Calculated properties

When CuNi7 in Fm-3m, #225 is calculated with r²SCAN (remark: doubtful), the density of states within about 0.2 eV of the Fermi energy is 1.093 states/eV per atom.